Formula & Space group & Theory & Hyperbolic bandwidth [eV] & Average interband contribution to Im(ε) in the 800–2500 nm range \\
\hline
NiB & P212121, #19 & r²SCAN & 0.00 & 42 \\
CaRh2GaGe & I4mm, #107 & r²SCAN & 0.00 & 20 \\
Au4In2Bi3 & C2/m, #12 & r2SCAN+rVV10 & 0.00 & 61 \\
Y3Pd3Ga2 & Cmcm & r²SCAN & 0.00 & 45 \\
Zr2PtGa8 & P4/mmm, #123 & r²SCAN & 0.00 & 49 \\
La3Mg2Pd4 & C2/m, #12 & r²SCAN & 0.00 & 39 \\
Y4RhCu3 & Pmm2, #25 & r²SCAN & 0.00 & 40 \\
Sm4Pd10In21 & C2/m, #12 & r²SCAN & 0.00 & 43 \\
La3Cu3Al8 & Immm, #71 & r²SCAN & 0.00 & 37 \\
VW4Mo4 & Fmmm, #69 & r²SCAN & 0.00 & 26 \\
Rh2PtSn4 & R-3m, #166 & r²SCAN & 0.00 & 30 \\
Pd2CuIn3 & P4/mmm, #123 & r²SCAN & 0.00 & 37 \\
Zr5Si & Cmmm & r²SCAN & 0.00 & 43 \\
CaGa6Al2 & Immm & r²SCAN & 0.00 & 51 \\
BaPtGe2 & Cmcm, #63 & r²SCAN & 0.00 & 23 \\
Mg5Au4Zn2 & C2/m, #12 & r²SCAN & 0.00 & 49 \\